{"formula": "PH2F3", "sg": "Cmcm, #63", "case": "at 2 GPa", "xc": "HSE06+D3", "calculated smallest direct gap [eV]": 8.465}
{"formula": "BeCd6S7", "sg": "R3, #146", "xc": "DD-r2SCANH", "calculated smallest direct gap [eV]": 2.816}
{"formula": "LiCdSeH", "sg": "R-3m, #166", "case": "on the lattice of LiZnSeH", "xc": "PBEsol0", "calculated smallest direct gap [eV]": 3.844}
{"formula": "SnGe4S3Te2", "sg": "R3m, #160", "case": "+2.4% biaxial strain in the (0001) plane", "xc": "HSE06", "calculated smallest direct gap [eV]": 0.874}
{"formula": "Zn2SeTe", "sg": "Pmc21", "xc": "SCAN0", "calculated smallest direct gap [eV]": 3.118, "measured": "ZnSe0.5Te0.5 (alloy, F-43m): band gap 2.12 eV"}
{"formula": "Ca2HfGeO6", "sg": "I4/m", "xc": "evGW@r2SCAN", "calculated smallest direct gap [eV]": 7.664, "median energy of the optical transitions [eV]": 12.67}
{"formula": "BaP3", "sg": "C2/m", "xc": "GGA-PBEsol", "calculated smallest direct gap [eV]": 0.568}
{"formula": "LiH3O2", "sg": "C2/m, #12", "case": "+0.75% biaxial strain in the (001) plane", "xc": "rev-vdW-DF2", "calculated smallest direct gap [eV]": 4.962}
{"formula": "CuPt-ordered InGaP2", "sg": "R3m", "xc": "WC", "calculated smallest direct gap [eV]": 0.626, "measured": "band gap 1.85 eV (CuPt-ordered, 298 K, ordered alloy, smallest gap observed)"}
{"formula": "ordered SnS0.5Se1.5", "sg": "Pm, #6", "xc": "r²SCAN", "calculated smallest direct gap [eV]": 1.154}
{"formula": "In2AlGaB2As6", "sg": "P1", "case": "on the lattice of In2AlGaB2P6", "xc": "GGA-PBEsol", "remark": "doubtful: the gap is so narrow that the bands may be crossed or inverted", "calculated smallest direct gap [eV]": 0.287}
{"formula": "BiInSe2", "sg": "R3m, #160", "case": "on the lattice of YInSe2", "xc": "LDA", "calculated smallest direct gap [eV]": 0.512}